Formula	Space group	Case	Functional	Remark	Result
RuCd2	P4/mmm	on the lattice of RuIn2	DFT (r2SCAN)	-	unscreened plasma energy averaged over polarisation directions 4.854 eV; ωp (basal plane) 4.825 eV; c-axis unscreened plasma energy 4.910 eV; orientation-averaged ρλ product 10.92 10⁻¹⁶ Ω m²; in-plane ρ0 × λ (⊥ c) 11.13 10⁻¹⁶ Ω m²; out-of-plane (c-axis) ρλ product 10.52 10⁻¹⁶ Ω m²
ZrTaFe	Imma, #74	-	DFT (r2SCAN)	-	Vzz at the Zr nucleus 4.05 ×10²¹ V/m²; Zr-site field-gradient asymmetry parameter 0.20; size of the Zr NMR quadrupolar coupling CQ 17.2 MHz; position of the highest-frequency peak in the zirconium NQR spectrum 5.13 MHz; Vzz at the Ta nucleus 9.16 ×10²¹ V/m²; Ta-site field-gradient asymmetry parameter 0.18
MgCdTeSe	R3m, #160	Li_Mg defect	r2SCAN+rVV10 with HSE06 band edges	-	(−1/0) thermodynamic transition level above the valence band edge 0.11 eV; (−1/0) thermodynamic transition level below the conduction band edge 1.72 eV
LiYI4	P2/c, #13	-	DFT (r2SCAN)	-	theoretical density 4.17 g/cm3; energy above the lowest-energy combination of other phases 39 meV/atom; atomization energy per atom 3.31 eV atom⁻¹
HfFe4Ga	F-43m, #216	-	DFT (r2SCAN)	-	orbital-resolved DOS at EF for Hf 5d (eV⁻¹ per Hf atom) 0.73; orbital-resolved DOS at EF for Fe 3d (eV⁻¹ per Fe atom) 0.88; orbital-resolved DOS at EF for Ga 4s (eV⁻¹ per Ga atom) 0.034; orbital-resolved DOS at EF for Ga 4p (eV⁻¹ per Ga atom) 0.27
molybdenum sulfide selenide (MoSeS)	P-3m1, #164	Ni_Mo defect, in the growth that favours it most	r2SCAN+rVV10 with HSE06 band edges	further charges may be stable	defect formation energy of the -4 charge state for EF at the valence band edge 7.42 eV
Ta6Nb5Al	Immm, #71	-	DFT (r2SCAN)	-	avg. Bader vol. (Ta) 18.7 Å3; avg. Bader vol. (Nb) 17.3 Å3; avg. Bader vol. (Al) 15.0 Å3
Na2NiCrF7	Imma	-1% biaxial strain in the (001) plane	DFT (PBEsol)	-	net spin moment 0.5 Bohr magnetons per atom
HfS3 (001)/AlN (11-20)	-	-	r2SCAN+rVV10 with HSE06 band edges	-	valence band offset of the film with respect to the substrate -0.34 eV; conduction band offset of the film with respect to the substrate -4.05 eV
MgPd3Zn2	P4/mmm	-	DFT (r2SCAN)	-	ε2^inter(0.5 eV) 25; ε2^inter(0.75 eV) 40; ε2^inter(1 eV) 24; ε2^inter(1.25 eV) 16; ε2^inter(1.5 eV) 12; ε2^inter(2 eV) 10
Ag2SiSeTe2	Cmc21	-	TPSS	-	calculated minimum direct band gap 0.775 eV
CuInSe2 (101)/BaSnO3 (110), coincidence cell 2	-	-	r2SCAN+rVV10 with HSE06 band edges	-	valence band offset of the film with respect to the substrate 2.36 eV; conduction band offset of the film with respect to the substrate 0.519 eV
alpha-germanium telluride	-	temperature: 900, bands: hse06, carriers: electrons, doping: 19	phonons at Γ and the response to a field (r2SCAN+rVV10)	-	static dielectric constant used in AMSET 81.5; effective polar optical phonon energy 20 meV
Zn4STe3	R3m	-	PBEsol+D3(BJ)	-	calculated minimum direct band gap 0.469 eV
Zn2Sn2As3P	C2, #5	at 300 K	r2SCAN+rVV10	-	ω at 50% κph accumulation (100 nm grains) 57 cm^-1; ω at 90% κph accumulation (100 nm grains) 120 cm^-1
YPdZn4	Cmcm, #63	-	DFT (r2SCAN)	-	ε2^inter(0.5 eV) 118; ε2^inter(0.75 eV) 77; ε2^inter(1 eV) 50; ε2^inter(1.25 eV) 32; ε2^inter(1.5 eV) 23; ε2^inter(2 eV) 13
Cu3VS3Se	R3m	+1.5% uniaxial strain along [11-20], other dimensions held	vdW-DF3-opt2	-	strain energy Es 0.519 meV/atom; uniaxial stress (tension positive) 1.151 GPa
WNi2Pt	I-4m2	-	DFT (r2SCAN)	metallic, and in good metals electrons carry most of the heat	Wiedemann–Franz estimate of κe at room temperature 30 W/(m·K); Pugh's ductility index (B/G) 2.64; longitudinal speed of sound 5.19 km s⁻¹; shear sound velocity 2.61 km s⁻¹; average sound velocity 2.92 km s⁻¹; Debye temperature θD 371 K; κL,min 1.1 W/(m·K)
TiVW2	Immm, #71	-	DFT (r2SCAN)	-	average volume per atom 15 Å3/atom
CsSn2Br5	I4/mcm	-	r2SCAN+rVV10	-	Pugh's ductility index (B/G) 1.56; longitudinal speed of sound 2.39 km s⁻¹; shear sound velocity 1.40 km s⁻¹; average sound velocity 1.55 km s⁻¹; Debye temperature θD 143 K; κL,min 0.28 W/(m·K)
Co2BC	P-6m2	-	SevenNet-l3i5 (machine-learned potential)	without LO-TO splitting	maximum zone-center phonon frequency (no LO-TO splitting) 727 cm^-1
WCo8	I4/mmm, #139	-	DFT (PBEsol)	without LO-TO splitting	maximum zone-center phonon frequency (no LO-TO splitting) 292 cm^-1
thulium pentaphosphide (TmP5)	P21/m, #11	(10-1) facet, terminated by 2 P, with TmP2 beneath	DFT (r2SCAN)	-	surface energy per unit area 0.9 J/m^2
Ba2AgGaS4	P21/c, #14	-	r2SCAN+rVV10	-	calculated VBM–CBM gap 2.4 eV
YInTeSe	R3m	-	r2SCAN and r2SCAN+rVV10	-	low-frequency dielectric constant 25
K3Mg2F7	I4/mmm, #139	-	PET-MAD-S 1.6 (machine-learned potential)	without LO-TO splitting	maximum zone-center phonon frequency (no LO-TO splitting) 493 cm^-1
MgFeSnO4	Imma	-	r2SCAN+U	-	Vzz at the Mg nucleus 0.39 ×10²¹ V/m²; Mg-site field-gradient asymmetry parameter 0.49; size of the Mg NMR quadrupolar coupling CQ 1.86 MHz; position of the highest-frequency peak in the magnesium NQR spectrum 0.534 MHz; Vzz at the Fe nucleus 18.4 ×10²¹ V/m²; Fe-site field-gradient asymmetry parameter 0.46
MnRh6Al5	Cmmm	-	DFT (r2SCAN)	-	avg. Bader vol. (Mn) 9.9 Å3; avg. Bader vol. (Rh) 20.7 Å3; avg. Bader vol. (Al) 5.2 Å3
Mg30NiMnO32	P4/mmm	-	r2SCAN+U	-	fully spin-polarised energy range at the top of the valence band 1.45 eV; opposite-spin conduction band edge above the CBM 0.77 eV
La5AsS4	I4/mmm, #139	-	DFT (PBEsol)	100% if the elements aren't told apart	surface area fraction of the dominant form on the equilibrium crystal shape 67 %
MgPt2Zn	P4/mmm	-	DFT (r2SCAN)	-	average volume per atom 15 Å3/atom
Nb6CP2	P21/c, #14	-	DFT (r2SCAN)	-	ε2^inter(3 eV) 18; ε2^inter(5 eV) 12